Within r2SCAN meta-GGA, BiAsO3 (No. 109) is found to have a unit-cell volume of 686.8 Å³ and a number of formula units Z of 8. CoNi2Cu3Zn3Al3 (No. 35) was studied in r2SCAN meta-GGA, where its unit-cell volume (Z = 2) equals 290.5 Å³. Within r2SCAN meta-GGA, Pd13Bi3 (No. 38) is found to have a unit-cell volume of 535.4 Å³ and a number of atoms in the cell of 32. Within MACE-MPA-0 (machine-learned potential), FeCoNiAu3 (No. 6) is found to have a unit-cell volume (Z = 1) of 88.95 Å³. Ti7Cr (No. 65) was studied in SevenNet-0 (machine-learned potential), where its unit-cell volume equals 262.3 Å³ and its number of atoms in the cell equals 16. Within r2SCAN meta-GGA, CaGeSe2 (Pm) is found to have a unit-cell volume (Z = 1) of 102.0 Å³ and a volume per atom of 25.50 Å³. Ga3NPAs (No. 44) was studied in DFT (PBEsol), where its unit-cell volume (12 atoms) equals 210.8 Å³. Within r2SCAN+SOC, V2RhGa (No. 123) is found to have a unit-cell volume (4 atoms) of 53.86 Å³. Pb2ZrTiO6 (I4/m) was studied in MACE-MPA-0 (machine-learned potential), where its unit-cell volume equals 271.0 Å³, its number of atoms in the cell equals 20 and its volume per atom equals 13.55 Å³. YTh2H6 (No. 139) was studied in r2SCAN meta-GGA, where its unit-cell volume (18 atoms) equals 234.4 Å³. Within r2SCAN meta-GGA, LaIn5 (No. 65) is found to have a unit-cell volume (12 atoms) of 320.5 Å³. TaAu5 (No. 12) was studied in r2SCAN meta-GGA, where its unit-cell volume equals 211.5 Å³ and its number of formula units Z equals 2.